Calculations on La2ZnN2 (I4/mmm) with r²SCAN yield a reflectance at 450 nm of 34 %, a reflectance at 550 nm of 47 %, a reflectance at 633 nm of 41 % and a reflectance at 650 nm of 41 %.
With r²SCAN, we obtain for Y2ZrPt9 (P4/mmm) a reflectance at 450 nm of 63 %, a reflectance at 550 nm of 61 %, a reflectance at 633 nm of 56 % and a reflectance at 650 nm of 56 %.
Calculations on MgHfPd2Ga2 (P-3m1) with r²SCAN yield a reflectance at 450 nm of 47 %, a reflectance at 550 nm of 43 %, a reflectance at 633 nm of 54 % and a reflectance at 650 nm of 55 %.
Calculations on Ti6RhC4 (Cmcm) with r²SCAN yield a reflectance at 450 nm of 48 %, a reflectance at 550 nm of 48 %, a reflectance at 633 nm of 47 % and a reflectance at 650 nm of 47 %.